Calculated properties

Calculations on TlYI4 (P-62m) with r2SCAN yield a conventional cell volume of 780.7 Å³ and a number of formula units Z of 3. Calculations on Li2CaMgI6 (R3) with PBEsol yield a conventional cell volume (hexagonal axes, Z = 3) of 968.3 Å³ and a volume per atom of 32.28 Å³. Calculations on LiSc2AuO2Te2 (P-4m2) with PBEsol yield a conventional cell volume (Z = 1) of 139.0 Å³ and a volume per atom of 17.37 Å³. Calculations on ScAlF6 (Fm-3m) with r2SCAN yield a conventional cell volume (Z = 4) of 443.5 Å³. With HSE06, we obtain for pyroxene-type BiGaO3 a conventional cell volume of 280.4 Å³ and a number of atoms in the cell of 20. Calculations on La5SbSe4 (I4/mmm) with PBE yield a conventional cell volume of 597.4 Å³, a number of atoms in the cell of 20 and a volume per atom of 29.87 Å³. Calculations on Ag7Au (C2/m) with GFN1-xTB (tight binding) yield a conventional cell volume (16 atoms) of 304.2 Å³. With r2SCAN, we obtain for palladium (Pd) (Cmcm) a conventional cell volume of 62.76 Å³ and a number of atoms in the cell of 4. With MACE-MPA-0 (machine-learned potential), we obtain for Sr2HfTiO6 (P4/mmm) a conventional cell volume of 132.1 Å³, a number of formula units Z of 1 and a volume per atom of 13.21 Å³. With SevenNet-0 (machine-learned potential), we obtain for TiNbMo2 (Imm2) a conventional cell volume (Z = 2) of 132.2 Å³ and a volume per atom of 16.53 Å³. Calculations on HgIn4As4Se (R3m) with r²SCAN+rVV10 yield a conventional cell volume (hexagonal axes) of 850.5 Å³ and a number of formula units Z of 3. With WC, we obtain for InBi2GaO6 (R3) a conventional cell volume (hexagonal axes, 30 atoms) of 402.6 Å³.